DFT results

monoclinic Ti2Nb6Sn in C2/m
functional: r2SCAN
elastic tensor component C46: -11.2 GPa

trigonal K2NaAg3(CN)6 in P-31m
functional: r2SCAN
elastic tensor component C11: 20.8 GPa
elastic tensor component C12: 9.3 GPa
elastic tensor component C13: 20.9 GPa
elastic tensor component C33: 76.3 GPa
elastic tensor component C44: 6.5 GPa
elastic tensor component C15: 2.7 GPa

monoclinic Mg2ZnTe3 in Cc
functional: r2SCAN+rVV10
elastic tensor component C46: -5.9 GPa

rhombohedral CuMgF6 in R-3
functional: r2SCAN
elastic tensor component C15: -8.2 GPa

orthorhombic Ca3MnP3 in Imm2
functional: r2SCAN
elastic tensor component C11: 109 GPa
elastic tensor component C12: 27.7 GPa
elastic tensor component C13: 42.2 GPa
elastic tensor component C22: 99.3 GPa
elastic tensor component C23: 39.1 GPa
elastic tensor component C33: 94.1 GPa

Hf4GeC2S in P-6m2
functional: r2SCAN
elastic tensor component C11: 307 GPa
elastic tensor component C12: 83.5 GPa
elastic tensor component C13: 109 GPa
elastic tensor component C33: 324 GPa
elastic tensor component C44: 134 GPa

Sr2Ga3Al4Ge in P-4m2
functional: r2SCAN
elastic tensor component C11: 87.3 GPa
elastic tensor component C12: 57.0 GPa
elastic tensor component C13: 31.6 GPa
elastic tensor component C33: 127 GPa
elastic tensor component C44: 48.8 GPa
elastic tensor component C66: 31.1 GPa

Ca2Cu2Si in C2/c
functional: r2SCAN
elastic tensor component C44: 30.2 GPa
elastic tensor component C55: 46.4 GPa
elastic tensor component C66: 31.3 GPa
elastic tensor component C15: -11.6 GPa
elastic tensor component C25: 4.6 GPa
elastic tensor component C35: -17.1 GPa